DFT results

Formula & Space group & Case & Functional & Result \\
\hline
La2Rh2Zn15 & R-3m & - & r2SCAN & distance to the convex hull 28 meV/atom; cohesive energy 2.51 eV atom⁻¹; total density of states (TDOS) at EF 0.35 per eV per atom; unrenormalised electronic heat capacity coefficient 15.8 mJ/(mol K²); density 7.92 g/cm³ \\
Pd3Zn2 & P4/mmm & - & r2SCAN & distance to the convex hull 27 meV/atom; cohesive energy 3.55 eV atom⁻¹; total density of states (TDOS) at EF 0.28 per eV per atom; unrenormalised electronic heat capacity coefficient 3.35 mJ/(mol K²); density 10.57 g/cm³ \\
Sr2PdCu & P21/m & - & r2SCAN & distance to the convex hull 8 meV/atom; cohesive energy 3.25 eV atom⁻¹; total density of states (TDOS) at EF 0.45 per eV per atom; unrenormalised electronic heat capacity coefficient 4.24 mJ/(mol K²); density 5.17 g/cm³ \\
La3Fe2Si2N3 & I4/mmm & - & r2SCAN & distance to the convex hull 0.0 meV/atom; cohesive energy 5.61 eV atom⁻¹; total density of states (TDOS) at EF 0.24 per eV per atom; unrenormalised electronic heat capacity coefficient 5.7 mJ/(mol K²); density 6.42 g/cm³ \\
Ag6TaNbS8 & P-4m2 & - & r²SCAN+rVV10 & molar heat capacity at constant volume at 50 K 138 J/(mol K); molar heat capacity at constant volume at 100 K 235 J/(mol K); molar heat capacity at constant volume at 200 K 331 J/(mol K); molar heat capacity at constant volume at 298 K 365 J/(mol K); molar heat capacity at constant volume at 600 K 390 J/(mol K); molar heat capacity at constant volume at 1000 K 395 J/(mol K) \\
Ni7AlSi2 & I4/mmm & - & r2SCAN & distance to the convex hull 85 meV/atom; cohesive energy 4.96 eV atom⁻¹; total density of states (TDOS) at EF 0.36 per eV per atom; unrenormalised electronic heat capacity coefficient 8.5 mJ/(mol K²); density 7.04 g/cm³ \\
CrPt5 & P4/mmm & +0.5% biaxial strain in the (001) plane & PBEsol+DMFT & electronic specific-heat coefficient γ 27.960 mJ/(mol K²) \\
Ga2Te5 & I4/m & - & PET-OMAD-S (machine-learned potential) & isotropically averaged linear thermal expansion coefficient (TEC) at 300 K 14.42 10⁻⁶/K; CTE perpendicular to c at 300 K 23.29 10⁻⁶/K; CTE ∥ c at 300 K -3.324 10⁻⁶/K; thermodynamic Grüneisen parameter γth at 300 K 0.725; molar heat capacity at constant pressure and 300 K 170.87 J/(mol K); S at 298.15 K 304.64 J/(mol K) \\
Co4Ga3Al & P4/mmm & - & PBEsol+DMFT & electronic specific-heat coefficient γ 13.392 mJ/(mol K²) \\
TaSeAt & F-43m & - & r²SCAN+rVV10 & distance to the convex hull 0.0 meV/atom; total density of states (TDOS) at EF 0.64 per eV per atom; unrenormalised electronic heat capacity coefficient 4.56 mJ/(mol K²); density 9.51 g/cm³; E_form (SOC) -0.556 eV atom⁻¹ \\
V2CrMnSi & R3m & - & r²SCAN, quasi-harmonic to first order, at constant pressure, with the electrons' part, if any & Cp(300 K) from r2SCAN 110.0 J/(mol K) \\
Zr3FeAl3Si2 & P-62m & (10-10) surface plane, 5.7 Å film & PBEsol+DMFT & electronic specific-heat coefficient γ 17.631 mJ/(mol K²) \\
ZrSiTe4 & Cmc21 & - & r²SCAN+rVV10 & vibrational contribution to the entropy at 50 K 36.0 J/(mol K); vibrational contribution to the entropy at 100 K 93.6 J/(mol K); vibrational contribution to the entropy at 200 K 177.6 J/(mol K); vibrational contribution to the entropy at 298 K 232.8 J/(mol K); vibrational contribution to the entropy at 600 K 334.2 J/(mol K); vibrational contribution to the entropy at 1000 K 410.4 J/(mol K) \\
Ti2Ga5 & P4/mbm & (100) surface, 4.5 Å film & PBEsol+DMFT & electronic specific-heat coefficient γ 33.299 mJ/(mol K²) \\
HgPu2O2 & I4/mmm & - & r2SCAN & distance to the convex hull 5 meV/atom; cohesive energy 4.94 eV atom⁻¹; total density of states (TDOS) at EF 0.72 per eV per atom; unrenormalised electronic heat capacity coefficient 8.50 mJ/(mol K²); density 12.01 g/cm³; E_form (SOC) -2.418 eV atom⁻¹ \\
ZnGeN2 & P21/c & - & r2SCAN & molar heat capacity at constant volume at 50 K 10.0 J/(mol K); molar heat capacity at constant volume at 100 K 28.8 J/(mol K); molar heat capacity at constant volume at 200 K 54.8 J/(mol K); molar heat capacity at constant volume at 298 K 71.2 J/(mol K); molar heat capacity at constant volume at 600 K 90.4 J/(mol K); molar heat capacity at constant volume at 1000 K 96.0 J/(mol K) \\
α-MnMoO4-type CrVO4 & C2/m & - & r²SCAN+U & vibrational contribution to the entropy at 50 K 4.2 J/(mol K); vibrational contribution to the entropy at 100 K 19.8 J/(mol K); vibrational contribution to the entropy at 200 K 60.6 J/(mol K); vibrational contribution to the entropy at 298 K 97.8 J/(mol K); vibrational contribution to the entropy at 600 K 183.0 J/(mol K); vibrational contribution to the entropy at 1000 K 254.4 J/(mol K) \\
TaV5W6 & Immm & - & r2SCAN & distance to the convex hull 54 meV/atom; cohesive energy 6.65 eV atom⁻¹; total density of states (TDOS) at EF 0.82 per eV per atom; unrenormalised electronic heat capacity coefficient 23.0 mJ/(mol K²); density 14.35 g/cm³; E_form (SOC) -0.048 eV atom⁻¹ \\
alpha-N & Pa-3 & - & r²SCAN+rVV10 & vibrational contribution to the entropy at 50 K 1.56 k_B per atom; vibrational contribution to the entropy at 100 K 3.05 k_B per atom; vibrational contribution to the entropy at 200 K 4.73 k_B per atom; vibrational contribution to the entropy at 298 K 5.71 k_B per atom; vibrational contribution to the entropy at 600 K 7.47 k_B per atom; vibrational contribution to the entropy at 1000 K 8.80 k_B per atom \\
Hf6Pt7Al16 & Fm-3m & - & r2SCAN & vibrational contribution to the entropy at 50 K 84 J/(mol K); vibrational contribution to the entropy at 100 K 270 J/(mol K); vibrational contribution to the entropy at 200 K 606 J/(mol K); vibrational contribution to the entropy at 298 K 853 J/(mol K); vibrational contribution to the entropy at 600 K 1331 J/(mol K); vibrational contribution to the entropy at 1000 K 1694 J/(mol K) \\
Ce2TiReN6 & P21/c & - & r2SCAN & distance to the convex hull 55 meV/atom; cohesive energy 6.13 eV atom⁻¹; total density of states (TDOS) at EF 0.36 per eV per atom; unrenormalised electronic heat capacity coefficient 8.6 mJ/(mol K²); density 8.39 g/cm³; E_form (SOC) -1.240 eV atom⁻¹ \\
YMgPt2Sb2 & P-4m2 & - & r2SCAN & isotropically averaged linear thermal expansion coefficient (TEC) at 300 K 10.93 10⁻⁶/K; thermodynamic Grüneisen parameter γth at 300 K 1.934; molar heat capacity at constant pressure and 300 K 147.66 J/(mol K); S at 298.15 K 231.36 J/(mol K) \\
Mo2Se3S & P-6m2 & - & r²SCAN+rVV10 & molar heat capacity at constant volume at 50 K 24.6 J/(mol K); molar heat capacity at constant volume at 100 K 70.8 J/(mol K); molar heat capacity at constant volume at 200 K 118.8 J/(mol K); molar heat capacity at constant volume at 298 K 133.8 J/(mol K); molar heat capacity at constant volume at 600 K 145.8 J/(mol K); molar heat capacity at constant volume at 1000 K 148.2 J/(mol K) \\
FeNi5Zn4 & P4/mmm & - & r2SCAN & distance to the convex hull 14 meV/atom; cohesive energy 3.59 eV atom⁻¹; total density of states (TDOS) at EF 0.35 per eV per atom; unrenormalised electronic heat capacity coefficient 8.2 mJ/(mol K²); density 8.78 g/cm³ \\
Ca2Au4InGe3 & P-4m2 & - & r2SCAN & distance to the convex hull 53 meV/atom; cohesive energy 3.68 eV atom⁻¹; total density of states (TDOS) at EF 0.36 per eV per atom; unrenormalised electronic heat capacity coefficient 8.4 mJ/(mol K²); density 9.39 g/cm³; E_form (SOC) -0.504 eV atom⁻¹ \\
Ba2Hf3S8 & C2/m & - & r²SCAN+rVV10 & vibrational contribution to the entropy at 50 K 60 J/(mol K); vibrational contribution to the entropy at 100 K 157 J/(mol K); vibrational contribution to the entropy at 200 K 320 J/(mol K); vibrational contribution to the entropy at 298 K 436 J/(mol K); vibrational contribution to the entropy at 600 K 651 J/(mol K); vibrational contribution to the entropy at 1000 K 815 J/(mol K) \\
Ca3Pt3Ga8 & Immm & - & r2SCAN & distance to the convex hull 58 meV/atom; cohesive energy 4.01 eV atom⁻¹; total density of states (TDOS) at EF 0.31 per eV per atom; unrenormalised electronic heat capacity coefficient 10.1 mJ/(mol K²); density 8.02 g/cm³; E_form (SOC) -0.706 eV atom⁻¹ \\
Sr3MgAs6O18I2 & P3 & - & r²SCAN+rVV10, harmonic, at constant volume & constant-volume heat capacity at 298 K (r2SCAN, harmonic approximation) 534 J/(mol K) \\
Nb2N3 & Pnma & - & r2SCAN & distance to the convex hull 13 meV/atom; cohesive energy 6.57 eV atom⁻¹; total density of states (TDOS) at EF 0.24 per eV per atom; unrenormalised electronic heat capacity coefficient 2.80 mJ/(mol K²); density 7.57 g/cm³ \\
Y3Rh7P2 & Cmmm & - & r2SCAN & distance to the convex hull 0.0 meV/atom; cohesive energy 5.80 eV atom⁻¹; total density of states (TDOS) at EF 0.53 per eV per atom; unrenormalised electronic heat capacity coefficient 14.9 mJ/(mol K²); density 8.64 g/cm³ \\
Ir12Co2Ru & I4/m & - & PBEsol+DMFT & electronic specific-heat coefficient γ 51.36 mJ/(mol K²) \\
Ca2Sn2AsP & P4mm & - & r²SCAN+rVV10 & distance to the convex hull 2 meV/atom; cohesive energy 3.87 eV atom⁻¹; total density of states (TDOS) at EF 0.23 per eV per atom; unrenormalised electronic heat capacity coefficient 3.30 mJ/(mol K²); density 4.50 g/cm³; E_form (SOC) -0.874 eV atom⁻¹ \\